Compound & Symmetry & Method & Remark & Total magnetic moment per formula unit [μB] \\
\hline
SmRh3C & Pm-3m & mBEEF & doubtful: the cell isn't fully relaxed; other calculations of this phase find no net moment & 5.13 \\